Calculated properties

Q: What does r²SCAN give for YPt4ZnAl2 (R-3m)?
A: The hyperbolic window width is 0.00 eV and the mean interband ε″ (800–2500 nm) is 39.

Task: estimate the r²SCAN result for MoRuRhPt (Pmmm).
Answer: modulus of rigidity 168 GPa, modulus of elasticity 425 GPa, ν 0.27, crystal density 14.3 g/cm^3, incompressibility K 305 GPa and universal elastic anisotropy (A<sub>U</sub>) 0.29